formula & space group & functional & result \\
\hline
cesium rubidium cobalt bromide (CsRbCo$_{2}$Br$_{8}$) & P-1, No. 2 & r2SCAN+U+rVV10 shifted to the HSE06 gap & theoretical onset above band gap 0.03 eV; onset of direct absorption at 10 per μm 2.28 eV; direct absorption at 589 nm 0.00 per μm; efficiency of an ideal solar cell 0.5 μm thick by direct absorption 17.8 % \\
scandium niobium boride (Sc$_{2}$NbB$_{6}$) & P6/mmm, No. 191 & PET-OMAD-S (machine-learned potential) & lowest optical phonon at the zone centre (negative if imaginary) 260.7 cm⁻¹ \\